Calculated properties

strontium zirconium trioxide (SrZrO3) [Pnma], single point on the r2SCAN geometry | DD-r²SCANH with spin-orbit coupling | calculated smallest valence-to-conduction band separation at the same k-point: 6.36 eV